- Ti$_6$Ni$_7$Ga$_{16}$ (Fm$\bar{3}$m, No. 225): DFT (r2SCAN) T$_c$ assuming an effective Coulomb repulsion μ* of 0.10 0.16 K, T$_c$ assuming an effective Coulomb repulsion μ* of 0.16 0.00 K
- LaNiGe$_2$ (R$\bar{3}$m, No. 166): PET-OMat-S (machine-learned potential) lowest optical phonon frequency at Γ (imaginary shown as negative) 114.6 cm^-1
- V4Ni2P3 (Amm2): DFT (r2SCAN) net magnetic moment μ 0.00 Bohr magnetons per atom
- a-Zr$_{0.36}$Ta$_{0.3}$Ge$_{0.22}$Te$_{0.12}$O$_x$: r2SCAN+rVV10 (remark: a learned potential made the glass; this method failed its lab check; its conductivities tend to be low) κ$_{AF}$(100 K) 0.360 W/m·K, κ$_{AF}$(150 K) 0.492 W/m·K, κ$_{AF}$(200 K) 0.587 W/m·K, κ$_{AF}$(250 K) 0.656 W/m·K, κ$_{AF}$(400 K) 0.773 W/m·K, κ$_{AF}$(500 K) 0.811 W/m·K
- La$_2$AgGaSe$_5$ (Cmc2$_1$, No. 36): r2SCAN+rVV10 n-type DOS effective mass 0.68 m_0, effective density of states in the conduction band at 300 K 1.4e+19 per cm³, CB1–CB2 separation 0.30 eV, valence-band hole effective mass 1.6 m_0, m$_h$* (DOS) 3.6 m_0, 300 K effective density of valence-band states N$_V$ 1.7e+20 per cm³
- Si2ON2 (Cmc21): DFT (r2SCAN) high-frequency dielectric constant ε$_∞$ (r2SCAN) 3.19
- WCu$_5$ (Cmmm, No. 65): DFT (r2SCAN) (remark: without LO-TO splitting) highest phonon wavenumber at q = 0 (without LO–TO splitting) 234 cm^-1
- Pb$_2$HgS$_2$Se (P$\bar{3}$m1, No. 164): PET-OMAD-S (machine-learned potential) lowest optical phonon frequency at Γ (imaginary shown as negative) 45.88 cm^-1
- Ir3Si5 (P21/c), Al on Si's site, site 4e at 0.14 0.11 0.89: r2SCAN with HSE06 band edges acceptor level (-/0) above E$_v$ 0.01 eV, acceptor level (-/0) below E$_c$ 1.49 eV
- MnCr$_2$Se$_4$ (C2/m, No. 12), at 300 K: DFT (r2SCAN) median speed of the phonons responsible for heat conduction along the easiest heat-flow direction 1.7 km s⁻¹, median relaxation time of heat-carrying phonons along the highest-κ direction 8.1 ps
- monoclinic TlGaSe$_2$, on the r2SCAN+rVV10 structure: G0W0 from PBE calculated E$_{gap}$ 2.07 eV [experiment: band gap 1.93 eV (indirect)]
- Sc$_2$(CN$_2$)$_3$ (C2/m, No. 12), positive charge carriers (holes): r2SCAN + SOC Seebeck coefficient α for a doping density of 1e+18/cm³ at 900 K 725 μV/K, Seebeck coefficient α for a doping density of 1e+19/cm³ at 900 K 527 μV/K, Seebeck coefficient α for a doping density of 1e+20/cm³ at 900 K 330 μV/K, Seebeck coefficient α for a doping density of 1e+21/cm³ at 900 K 150 μV/K
- NbRuIr (P63/mmc): DFT-PBEsol incompressibility 289 GPa
- AlInP$_2$(100) [zincblende (110)] covered by Bi$_2$O$_2$Se(103): r2SCAN+rVV10 work of separation per unit area 1.29 J m⁻², shortest nearest-neighbour distance across the interface 1.73 Å, interface dipole barrier -0.725 eV
- SrSnIrO$_6$ (P$\bar{3}$1c, No. 163): hybrid DFT (HSE06) optical dielectric constant 4.86, refractive index n 2.20, birefringence Δn 0.467, sub-gap reflectivity R 0.141, α$_e$ 17.5 Å³ per formula unit
- Bi$_2$FeO$_6$ (10$\bar{1}$0) (P321, No. 150): DFT (r2SCAN) surface energy per unit area 0.71 J m⁻²
- hexagonal CdS, +1.5% biaxial strain in the (11-20) plane: PBEsol+D3(BJ)+SOC calculated E$_{gap}$ 0.89 eV [experiment: unstrained CdS (greenockite, P63mc): band gap 2.4 eV]
- SrMgSi (Pnma, No. 62): DFT (r2SCAN) shear elastic modulus 35.8 GPa, elastic modulus 85.2 GPa, Poisson ratio 0.19, density 3.05 g/cm3, bulk modulus 44.5 GPa, universal anisotropy index A^U 0.70
- BaIrPd$_2$Ga$_4$ (R$\bar{3}$m, No. 166): DFT (r2SCAN) CIELAB lightness 77, a* value -2, yellowness (b*) 17, C* value in CIELAB color space 18
- wurtzite-derived Mg$_2$SbN$_3$: PET-OMat-S (machine-learned potential) formation energy from the elements -0.42 eV/atom
- SiC$_2$N$_4$(111) covered by hexagonal BN(0001): r2SCAN+rVV10 shortest nearest-neighbour distance across the interface 1.55 Å
- CoIrGe2 (Pmn21), +1% uniaxial strain along [010]: DFT (r2SCAN) lowest optical phonon frequency at Γ (imaginary shown as negative) 81.65 cm^-1
- Rb$_2$Cu$_2$MnS$_4$ (P4$_2$/mcm, No. 132): DFT (r2SCAN) saturation magnetic polarisation J$_s$ 0.17 T, spin polarisation at the Fermi level 100 %
- WReS$_2$Te$_2$ (Cm, No. 8): HSE06+D3(BJ) density of states N(E) averaged over approximately E$_F$ ± 0.4 eV 0.113 states/eV per atom
- SrCa(CO$_3$)$_2$ (Pmc2$_1$, No. 26), F-for-O substitution, site 2b at 0.5 0.15 0.88: r2SCAN with HSE06 band edges E$_{ZPL}$ (hole capture, initial charge 0) 3.60 eV, lattice relaxation energy for hole capture by the 0 charge state 2.99 eV, mean phonon energy E$_{ph}$ for capture of a hole by the 0 charge state 64 meV, lower-bound Huang-Rhys factor for capture of a hole by the defect with charge 0 47.0, classical NMP hole-capture barrier (initial charge state 0) 0.03 eV
- HgZnSe2 (I-42d), Zn on Hg's site, in the growth that favours it most: r2SCAN+rVV10 with HSE06 band edges E$_{form}$ at the VBM (q = 0) 0.02 eV
- Hf$_6$Nb$_2$WIn$_3$ (Cmmm, No. 65): optPBE-vdW density of states N(E) averaged over approximately E$_F$ ± 0.4 eV 0.834 states/eV per atom
- ScTiO$_3$ (R$\bar{3}$, No. 148): r2SCAN+U dE_g/dP -7.8 meV/GPa, calculated volume deformation potential of the band gap a$_V$ 1.52 eV, calculated derivative of the smallest direct gap with respect to ln V 1.10 eV, logarithmic derivative of the magnetic moment with respect to volume 0.27, bulk modulus 196 GPa
- Ba$_3$ScRhO$_6$ (R$\bar{3}$c, No. 167): DFT (r2SCAN) ΔE$_{hull}$ 0.0 meV per atom, cohesive energy 5.74 eV/atom, density 6.44 g/cm3
- SrCaInN (Cmcm, No. 63): DFT (r2SCAN) zz component of the Sr electric-field-gradient tensor in its principal axis system 9.14 ×10²¹ V/m², Sr quadrupolar asymmetry parameter η$_Q$ 0.10, magnitude of e²qQ/h at the Sr site 67.4 MHz, highest pure quadrupole resonance frequency of strontium 11.2 MHz, zz component of the Ca electric-field-gradient tensor in its principal axis system -3.79 ×10²¹ V/m², Ca quadrupolar asymmetry parameter η$_Q$ 0.47
- CaAgAs (P6$_3$mc, No. 186): RPA@r2SCAN formation energy from the elements -0.80 eV/atom
- Ra$_2$YCr$_3$O$_8$ (P4/mmm, No. 123): r2SCAN+U average Bader volume per Ra atom 22.8 Å^3, average Bader volume per Y atom 12.3 Å^3, average Bader volume per Cr atom 8.6 Å^3, average Bader volume per O atom 12.3 Å^3